| Formula | Symmetry | Method | Calculated direct band gap with SOC [eV] |
|---|---|---|---|
| monoclinic lithium tetrachloroiodate (LiICl4) | #14 | r2SCAN+rVV10 | 2.46 |